Simulation summary

At the PBE level, rhombohedral TiWC [R3m] shows a cell volume V (hexagonal axes) of 114.6 Å³ and a number of formula units Z of 3.